anti-Ruddlesden–Popper Ca4As2O [I4/mmm, No. 139] | Boltzmann equation in r2SCAN+rVV10 | mean phonon Γ/ω (r2SCAN+vdW, 300 K): 8.1 %